Computed values

CaSi on 6H-SiC(000-1) by DFT (r2SCAN) => interfacial energy 1.84 J m-2
TaPd2 in contact with AlN(10-10) by DFT (r2SCAN) => interfacial energy 2.52 J m-2
AuAl2 in contact with Ge(111) by DFT (r2SCAN) => interfacial energy 0.75 J m-2
YRh2 in contact with GaSb(100) by DFT (r2SCAN) => interfacial energy 0.26 J m-2
TiGe2 on CdTe(001) by DFT (r2SCAN) => interfacial energy 0.893 J m-2
Hf2Ga in contact with H-terminated diamond(100) by DFT (r2SCAN) => interfacial energy 1.93 J m-2
LaSi on SiGe(110) by DFT (r2SCAN) => interfacial energy 0.16 J m-2
Bi on GaAs(001) by DFT (r2SCAN) => interfacial energy 0.69 J m-2
ErAs in contact with CdSe(000-1) by DFT (r2SCAN) => interfacial energy -0.742 J m-2
Mg2Er in contact with CdS(0001) by DFT (r2SCAN) => interfacial energy -2.18 J m-2
Zn in contact with CdS(000-1) by DFT (r2SCAN) => interfacial energy 0.14 J m-2
YPt2 in contact with ZnO(000-1) by DFT (r2SCAN) => interfacial energy -1.83 J m-2